{"compound": "Bi3Br3O4Tl2", "space_group": "P4/mmm", "method": "r²SCAN+rVV10", "ρ [g/cm3]": 8.38, "formation energy with respect to competing phases [meV atom⁻¹]": 0, "E_coh per atom [eV/atom]": 3.57}
{"compound": "InNYb2", "space_group": "Cmcm", "method": "r2SCAN", "ρ [g/cm3]": 9.77, "formation energy with respect to competing phases [meV atom⁻¹]": -8, "E_coh per atom [eV/atom]": 3.91, "density of states at the Fermi energy [per eV per atom]": 1.85}
{"compound": "FeH6Ti", "space_group": "F-43m", "method": "PBE", "ρ [g/cm3]": 3.51, "formation energy with respect to competing phases [meV atom⁻¹]": 42, "E_coh per atom [eV/atom]": 3.12}
{"compound": "Li4O8Pt3", "space_group": "P4332", "method": "r2SCAN", "ρ [g/cm3]": 8.11, "formation energy with respect to competing phases [meV atom⁻¹]": 51, "E_coh per atom [eV/atom]": 4.35}
{"compound": "Li3Mn2PSn", "space_group": "P4mm", "method": "r2SCAN", "ρ [g/cm3]": 3.93, "E_coh per atom [eV/atom]": 3.04}
{"compound": "Au4BaO4Sr", "space_group": "I-4m2", "method": "r²SCAN+rVV10", "ρ [g/cm3]": 9.98, "formation energy with respect to competing phases [meV atom⁻¹]": 150, "E_coh per atom [eV/atom]": 4.34}
{"compound": "ZnS", "space_group": "I-43d", "method": "r2SCAN", "ρ [g/cm3]": 4.26, "formation energy with respect to competing phases [meV atom⁻¹]": 170, "E_coh per atom [eV/atom]": 3.02, "measured": "ZnS (phase not stated): density = 4.11 g/cm³; ZnS (zinc blende, F-43m): cohesive energy = 609 kJ/mol"}
{"compound": "Rb2NdScSe4", "space_group": "P-3m1", "method": "r²SCAN+rVV10", "ρ [g/cm3]": 4.72}
{"compound": "manganese tellurite", "space_group": "Pnma", "method": "r2SCAN", "ρ [g/cm3]": 5.91, "formation energy with respect to competing phases [meV atom⁻¹]": 91, "E_coh per atom [eV/atom]": 4.24}
{"compound": "KRuS2", "space_group": "C2/c", "method": "r²SCAN+rVV10", "ρ [g/cm3]": 3.65, "formation energy with respect to competing phases [meV atom⁻¹]": 126, "E_coh per atom [eV/atom]": 4.21, "density of states at the Fermi energy [per eV per atom]": 0.47}
{"compound": "Cl5OPS", "space_group": "P1", "method": "r²SCAN+D4", "ρ [g/cm3]": 1.97}
{"compound": "La2LiO6Rh", "space_group": "P21/c", "method": "r2SCAN", "ρ [g/cm3]": 6.61, "formation energy with respect to competing phases [meV atom⁻¹]": -28, "E_coh per atom [eV/atom]": 5.73, "density of states at the Fermi energy [per eV per atom]": 0.11}
{"compound": "CeLaNp2O6", "space_group": "Pm", "method": "r2SCAN", "ρ [g/cm3]": 8.96, "formation energy with respect to competing phases [meV atom⁻¹]": 25, "E_coh per atom [eV/atom]": 6.88}
{"compound": "CaPt", "space_group": "Cmcm", "method": "PBE", "ρ [g/cm3]": 8.36, "E_coh per atom [eV/atom]": 4.58, "density of states at the Fermi energy [per eV per atom]": 0.18}
{"compound": "CrNaO4Ti", "space_group": "P21/m", "method": "r2SCAN", "ρ [g/cm3]": 3.71, "E_coh per atom [eV/atom]": 5.67}
{"compound": "SrMnO2", "space_group": "P3121", "method": "r²SCAN+rVV10", "ρ [g/cm3]": 4.86, "E_coh per atom [eV/atom]": 5.26}